Simulation summary

formula  space group  system  method  HSE06 energy gap E$_{g}$ of the underlying band structure [eV]
Ca$_{3}$SbN  Pm-3m, cubic  temperature: 600, bands: hse06, carriers: holes, doping: 19  r²SCAN's bands fitted to HSE06's (without spin-orbit coupling)  1.11